DFT results

r²SCAN run on Rh2GeP (P21/c) finished: cell volume = 230.9 Å³, number of formula units Z = 4
HSE run on BeCd3Se4 (I-42m) finished: conventional cell volume (16 atoms) = 406.2 Å³